Computed values

According to PET-OMat-S (machine-learned potential), MnNi (space group R-3m) has a unit cell volume (hexagonal axes) of 64.48 Å³ and a number of formula units Z of 3.
At the GGA-PBE level, SnCdO3 (space group C2/m) shows a unit cell volume (20 atoms) of 297.3 Å³.